Computed values

[GGA-PBEsol] PrSSe (P2_1/c): unit cell volume (Z = 4) = 279.4 Å³, volume per atom = 23.28 Å³
[GGA-PBE] AlN3Sc2 (P-3m1): unit cell volume = 63.08 Å³, number of atoms in the cell = 6, volume per atom = 10.51 Å³
[r²SCAN+rVV10] Br6CePb (R-3): unit cell volume (hexagonal axes, Z = 3) = 827.5 Å³
[r²SCAN] GaN6Sc2Y3 (P4/mmm): unit cell volume = 155.3 Å³, number of atoms in the cell = 12
[GGA-PBEsol] Ga4AlAs5 (I-4): unit cell volume = 460.4 Å³, number of atoms in the cell = 20
[r²SCAN+U] AsLiMnO4 (Pnma): unit cell volume = 325.4 Å³, number of atoms in the cell = 28
[r²SCAN] Al2HfSiTa2Zr2 (Cmcm): unit cell volume (Z = 4) = 595.8 Å³
[GGA-PBEsol] stannite CuInMn2Se4: unit cell volume (Z = 2) = 375.3 Å³
[GGA-PBEsol] Mg4O7Zn3 (R-3m): unit cell volume (hexagonal axes) = 399.7 Å³, number of atoms in the cell = 42
[r²SCAN] Ba3HfO9Ti2 (P4mm): unit cell volume (15 atoms) = 201.0 Å³, volume per atom = 13.40 Å³
[GGA-PBEsol] Ga2InN3 (Cmc2_1): unit cell volume = 301.6 Å³, number of atoms in the cell = 24
[HISS] Al2Nb3 (P4/mbm): unit cell volume = 167.9 Å³, number of atoms in the cell = 10